Computed values

1. BaSnSSe (Pmm2, No. 25): SCAN volume of the unit cell (4 atoms) 127.8 Å³